Computed values

## Ba2ErCl7 (P21/c)
r2SCAN+rVV10 results
remark: 4f levels left out
calculated band gap E_g: 5.39 eV

## Ta3WRu2, (101) film, about 9 Å thick ({310} on the underlying cubic axes), with Cu for the outermost Ru
HSE06 results
calculated band gap E_g: 0.00 eV

## Cs2PdBi2 (Cmcm)
r2SCAN results
calculated band gap E_g: 0.81 eV

## Mg5Sn3(CN2)2N6 (R-3m)
HSE06 results
calculated band gap E_g: 3.35 eV